Computed values

CaIn2O4 [Fd-3m, no. 227] was studied in strained cells' levels (r2SCAN, without spin-orbit coupling), where its deformation potential constant E_1 for electrons equals 3.9 eV.

Within strained cells' levels (r2SCAN, without spin-orbit coupling), CsScTe2 [R-3m, no. 166] (temperature: 900, bands: hse06, carriers: electrons, doping: 19) is found to have a deformation potential constant E_1 for electrons of 2.0 eV.